Simulation summary

| compound | space group | theory | Curie temperature (Tc) [K] | mean-field critical temperature [K] | θ<sub>CW</sub> [K] | total magnon bandwidth W<sub>mag</sub> [meV] |
|---|---|---|---|---|---|---|
| TiTaCo<sub>2</sub> | #123 | r²SCAN | 436 | 529 | 529 | 330 |
| Sc<sub>5</sub>Al<sub>3</sub> | #12 | r²SCAN | 1.9 | 2.6 | 2.6 | 26 |